1. NaAlW2O8 (C2/c), at 300 K: r²SCAN median group speed of heat-carrying modes in the direction of poorest heat conduction 1.3 km s⁻¹, median lifetime of the phonons responsible for heat conduction along the hardest heat-flow direction 4.9 ps
2. BaCa2(CO3)2F2 (Cmcm), at 300 K: r²SCAN third-order force as a percentage of the second-order force for classical thermal displacements 13, % of heat-carrying phonon scattering from 4ph processes 13, wave-like tunneling share of κL in percent 19